Calculated properties

## Ga7As3O18 (P-1)
r²SCAN+rVV10 results
mass density: 5.99 g/cm^3
energy above the lowest-energy combination of other phases: 40 meV per atom
atomization energy per atom: 4.74 eV/atom

## amorphous Si oxynitride with 15% N
r²SCAN+rVV10 results
remark: a learned potential made the glass
ρ: 2.41 g/cm^3